Computed values

| Crystal | Space group | Theory | Result |
|---|---|---|---|
| NaTlNbCl6 | P-31c | hybrid DFT (HSE06) | calculated least direct gap 1.39 eV |
| lithium cadmium borate | P-1 | hybrid DFT (HSE06) | calculated least direct gap 4.26 eV; calculated band gap with spin-orbit coupling 4.26 eV |
| RbCu2SnCl8 | P-1 | r2SCAN+rVV10 | calculated least direct gap 0.45 eV; calculated band gap with spin-orbit coupling 0.40 eV |
| Bi2CrSe4Cl | C2/m | hybrid DFT (HSE06) | calculated least direct gap 1.50 eV; calculated band gap with spin-orbit coupling 1.26 eV |